Computed values

Calculations on Pd₁₀Sn₂Te₃Se in Amm2, orthorhombic with r2SCAN+D3(BJ) yield a unit-cell volume of 617.3 Å³ and a number of formula units Z of 2.
Calculations on Pd₂HfGa in P6₃/mmc, hexagonal with DFT-PBEsol yield a unit-cell volume (Z = 2) of 132.3 Å³.
Calculations on BaO (baria) in P6₃/mmc, hexagonal with DFT-HSE06 yield a unit-cell volume (4 atoms) of 98.72 Å³.
Calculations on SiNF in Pca2₁, orthorhombic with optB86b-vdW yield a unit-cell volume of 140.4 Å³ and a number of atoms in the cell of 12.
Calculations on ordered Sr₀.₅Ca₀.₅H₂ in Pmc2₁, orthorhombic with BLYP+D3(BJ) yield a unit-cell volume (12 atoms) of 151.9 Å³ and a volume per atom of 12.66 Å³.
With r2SCAN+rVV10, we obtain for Mo₂Sb₃P₂ in Imm2, orthorhombic a unit-cell volume (28 atoms) of 589.4 Å³ and a volume per atom of 21.05 Å³.
With DFT-PBE, we obtain for La2CoPtSi2 in Pmmn a unit-cell volume (24 atoms) of 497.5 Å³ and a volume per atom of 20.73 Å³.
With DFT-r2SCAN, we obtain for LiMg₃Zn in Cmcm, orthorhombic a unit-cell volume (Z = 4) of 374.8 Å³.
Calculations on Al₃N₂As in P3m1, trigonal with DFT-r2SCAN yield a unit-cell volume of 82.05 Å³ and a number of atoms in the cell of 6.
With DFT-HSE06, we obtain for Cu₂Al₂Se₃S in C2, monoclinic a unit-cell volume of 337.1 Å³ and a number of formula units Z of 2.
Calculations on NaCu2O3 in Cmmm with r2SCAN+U yield a unit-cell volume of 141.7 Å³, a number of atoms in the cell of 12 and a volume per atom of 11.81 Å³.
Calculations on AgCd in P31m with DFT-r2SCAN yield a unit-cell volume (18 atoms) of 337.1 Å³ and a volume per atom of 18.73 Å³.
Calculations on Ga₂Al₄P₃Sb₃ in P3m1, trigonal with PET-MAD-S 1.6 (machine-learned potential) yield a unit-cell volume of 297.2 Å³, a number of atoms in the cell of 12 and a volume per atom of 24.77 Å³.
With DFT-PBE, we obtain for CaPd₃ in Pm-3m, cubic a unit-cell volume of 70.40 Å³, a number of atoms in the cell of 4 and a volume per atom of 17.60 Å³.
Calculations on Cs₅Hg₁₉ in I4/m, tetragonal with DFT-r2SCAN yield a unit-cell volume (48 atoms) of 1606 Å³ and a volume per atom of 33.45 Å³.
With rigid-ion Morse (force field), we obtain for Sr₃Ti₂ZrO₉ in P-3m1, trigonal a unit-cell volume (15 atoms) of 191.9 Å³.
With DFT-r2SCAN, we obtain for CuSi₂P₃ in Imm2, orthorhombic a unit-cell volume of 214.2 Å³ and a number of formula units Z of 2.
Calculations on Ti₂LiSn in Cmmm, orthorhombic with PET-OMat-S (machine-learned potential) yield a unit-cell volume of 139.0 Å³ and a number of formula units Z of 2.
With r2SCAN+rVV10, we obtain for MgRuSb in F-43m a unit-cell volume of 235.8 Å³, a number of formula units Z of 4 and a volume per atom of 19.65 Å³.
With MACE-MPA-0 (machine-learned potential), we obtain for Fe₃Ir₄ in I4/mmm, tetragonal a unit-cell volume (14 atoms) of 187.6 Å³.
With rev-vdW-DF2, we obtain for Hf₂Ta₂PdSe in P4/nmm, tetragonal a unit-cell volume of 227.6 Å³, a number of atoms in the cell of 12 and a volume per atom of 18.97 Å³.
Calculations on sudovikovite (platinum(IV) selenide) with DFT (LDA) (remark: doubtful: it relaxed to a cell whose proportions differ from the given one's by over 8%) yield a unit-cell volume of 57.55 Å³ and a number of formula units Z of 1.
With r2SCAN+rVV10, we obtain for SnNb₂S₄ in R-3m, rhombohedral a unit-cell volume (hexagonal axes, Z = 3) of 422.7 Å³ and a volume per atom of 20.13 Å³.
With DFT-r2SCAN, we obtain for SrCu₅Si₂ in Immm, orthorhombic a unit-cell volume (Z = 2) of 249.3 Å³.